DFT results

Ca2LaFe3O8 (Pmc21) by r2SCAN+U → effective mass of electrons 14.00 m0
Mo2Ga2C (P63/mmc) by PBEsol+DMFT → largest screened d-shell local moment in the paramagnetic phase 0.107 μ_B, maximum equal-time d-shell moment 1.739 μ_B, m*/m_band 1.089
Au₆Ge₃Sr₂ (R-3c) by DFT-r2SCAN → cell volume per atom 21.2 A^3/atom
CaPo (Fm-3m), holes by r2SCAN+SOC (remark: The undoped crystal's own electrons and holes change the coefficient by 10 μV/K or more up to 10¹⁸ per cm³ at 900 K, and the second set's often at heavier doping and lower temperature too. Those values hang on the gap, and on giving electrons and holes the same relaxation time. r2SCAN usually makes a gap too narrow. HSE06 gives these bands a gap of 1.21 eV) → S at carrier concentration 1e+18 cm⁻³ and T = 900 K 513 uV/K, S at carrier concentration 1e+19 cm⁻³ and T = 900 K 353 uV/K, S at carrier concentration 1e+20 cm⁻³ and T = 900 K 171 uV/K
BiO₆SbTe (P-31c) by DFT-r2SCAN → bismuth 6s occupation number per atom 1.9, centre of gravity of the occupied Bi 6s states with respect to the top of the valence band -9.59 eV, bismuth 6p occupation number per atom 1.2, centre of gravity of the occupied Bi 6p states with respect to the top of the valence band -5.17 eV, antimony 5s occupation number per atom 0.7, centre of gravity of the occupied Sb 5s states with respect to the top of the valence band -9.38 eV
HfNi₁₀Sc (Pmmm) by DFT-r2SCAN → average Bader charge of Sc 1.67 e, average Bader charge of Hf 1.81 e, average Bader charge of Ni -0.35 e
Ba₂O₆PdSc (Fm-3m) by DFT-r2SCAN → mean Pd spin magnetic moment including the spin polarization it induces 1 μ_B
ZnAlF5 (Immm), holes by r2SCAN+SOC (remark: The holes are so heavy that they may hop rather than move in bands, which the calculation assumes) → S at carrier concentration 1e+18 cm⁻³ and T = 600 K 835 uV/K, S at carrier concentration 1e+19 cm⁻³ and T = 600 K 637 uV/K, S at carrier concentration 1e+20 cm⁻³ and T = 600 K 439 uV/K, S at carrier concentration 1e+21 cm⁻³ and T = 600 K 242 uV/K
CuMgP (Pnma), C_P by DFT-HSE06 → trap level Et − Ev (-/0) 0.01 eV, trap depth Ec − Et (-/0) 0.48 eV
AsSeTe (C2/m) by r2SCAN+rVV10 → magnetic moment per atom 0.00 μ_B/atom
HfRb₃Sc₃Se₈ (R-3m) by r2SCAN+rVV10 → one-dimensional rms displacement of Rb atoms at 298 K 0.136 angstrom, one-dimensional rms displacement of Sc atoms at 298 K 0.096 angstrom, one-dimensional rms displacement of Hf atoms at 298 K 0.095 angstrom, one-dimensional rms displacement of Se atoms at 298 K 0.094 angstrom
Ba1.25Sr0.75SiO4 (Pnma), random alloy by DFT-HSE06 (remark: The cell didn't keep the structure that is given, since the atoms of one kind of site moved 0.26 Å together, so its values are those of a distorted form) → computed band gap 6.29 eV